formula & symmetry & system & functional & cutoff frequency for 50% of the phonon heat transport [cm^-1] & cutoff frequency for 90% of the phonon heat transport [cm^-1] \\
\hline
MgB12C2 & C2/c & at 600 K & r2SCAN & 178 & 536 \\